Simulation summary

Formula & Symmetry & System & Theory & Remark & Result \\
\hline
LaCrOSe2 & C2/m & (010) facet, 5.8 Å thick & r2SCAN+rVV10 & - & maximum atom-resolved spin moment 3.596 μ_B \\
PdSe2 (palladium diselenide) & R-3m & - & r2SCAN+rVV10 & - & bare conduction-electron plasma energy E_p 2.36 eV; solar energy absorption of an opaque layer 41 %; luminous transmittance T_lum for a 10 nm thin film 17 %; width of the hyperbolic frequency range 0.00 eV; avg. Im ε_inter for λ from 800 to 2500 nm 31 \\
CdLa3O & Pm-3m & - & HSE12s & - & minimum optical phonon frequency ω_min at the Γ point (imaginary modes negative) 77.09 1/cm \\
rhodochrosite (manganese carbonate) & R-3c & under uniaxial strain of +2% in the [0001] direction & HSE06 & - & calculated bandgap energy 5.37 eV \\
K4La3PuO8 & R-3m & - & r2SCAN+U & - & minimum Pu–O interatomic distance 2.41 Å; minimum La–O interatomic distance 2.45 Å; minimum K–O interatomic distance 2.85 Å \\
Ta2Cr4Zn3N3 & C2/c & - & r²SCAN & - & EFG tensor eigenvalue V_zz for Ta 3.12 ×10²¹ V/m²; Ta-site field-gradient asymmetry parameter 0.59; abs(C_Q) for Ta 239 MHz; highest Ta NQR frequency 49.3 MHz \\
L12 PtPd3 & - & under biaxial strain of -1% in the (001) plane & LDA & - & minimum optical phonon frequency ω_min at the Γ point (imaginary modes negative) 144.0 1/cm \\
SrNiF4 & P2_1/c & - & r2SCAN+U & without LO-TO splitting & maximum zone-center phonon frequency (no LO-TO splitting) 515 1/cm \\
KLi2PS4 & I-42m & - & HSE06 & - & calculated bandgap energy 3.59 eV \\
Li3SbO4 & P2/c & - & derived from AFQMC on cohesion (with the RPA's size correction) & - & correlation part of the cohesive energy 1.84 eV per atom \\
BiMnPa2O8 & I-4 & - & r2SCAN shifted to the HSE06 gap & - & calculated onset–gap separation (E_onset − E_gap) 0.07 eV; threshold energy for direct absorption of 10 per micrometer 3.91 eV; direct optical absorption coefficient α at λ = 589 nm 1.4 per μm; limiting efficiency of a 0.5-micrometre-thick solar cell based on the direct absorption spectrum 20.0 % \\
NaTl (sodium thallide) & P6_3/mmc & - & r²SCAN & - & electronic density of states at the Fermi level N(E_F) 0.17 per eV per atom \\
Ca4SiN4 & P21/c & C on N's site, site 4e at 0.4 0.53 0.6, in the growth that favours it most & r2SCAN with HSE06 band edges & further charges may be stable & E_form at the VBM (q = +3) 0.33 eV; E_form at the VBM (q = +2) 0.45 eV; E_form at the VBM (q = +1) 1.21 eV; E_form at the VBM (q = 0) 1.78 eV; E_form at the VBM (q = -1) 3.48 eV \\
Ni3Sb & Pm-3m & - & LDA & - & electronic density of states near the Fermi level (within about 0.4 eV) 0.784 states/eV per atom \\
Bi6RuO12 & P-1 & (10-1) facet, outermost layer Bi, subsurface O and BiO & r²SCAN & - & work function 4.53 eV \\
Hf7Ni6 & R-3m & - & PBEsol & - & volume per atom 15.6 Å³ per atom \\